Simulation summary

cubic antiperovskite lithium oxide chloride | DFT-HSE06 | cell volume V (Z = 1): 56.90 Å³
lanthanum silver silicide (La₅AgSi₃) [P6̄2m] | DFT-r2SCAN | unit cell volume (18 atoms): 503.6 Å³
MgScNiCu intermetallic [F4̄3m] | r2SCAN+rVV10 | cell volume: 242.5 Å³ | number of atoms in the cell: 16 | volume per atom: 15.15 Å³
BiBa₆K₃Sb₂O₃ [C2/m] | SevenNet-l3i5 (machine-learned potential) | unit cell volume (Z = 2): 955.5 Å³ | volume per atom: 31.85 Å³
TiPd₈Zn₂ intermetallic [C2/m] | DFT-r2SCAN | unit cell volume (22 atoms): 321.6 Å³ | volume per atom: 14.62 Å³
Ba3Tm2O6 [R-3c] | DFT-HSE06 | cell volume (hexagonal axes, 66 atoms): 1145 Å³ | volume per atom: 17.35 Å³
La2Fe2CSi2 [C2/m] | DFT-PBEsol | unit cell volume: 239.2 Å³ | number of atoms in the cell: 14
zinc gallium selenide (ZnGaSe₂) [P3m1] | r2SCAN+D4 | unit cell volume: 191.4 Å³ | number of formula units Z: 2
NaClO4·H2O [C2/c] | r2SCAN+rVV10 | volume of the unit cell: 854.6 Å³ | number of formula units Z: 8
IrRh intermetallic [I4₁/amd] | PET-OMat-S (machine-learned potential) | conventional cell volume (8 atoms): 113.9 Å³
Cd₃N₂ (cadmium nitride) [P3̄m1] | DFT (LDA) | cell volume V: 71.46 Å³ | number of atoms in the cell: 5
MoSi2-type PdZr₂ [I4/mmm] | r2SCAN+SOC | volume of the unit cell (Z = 2): 120.0 Å³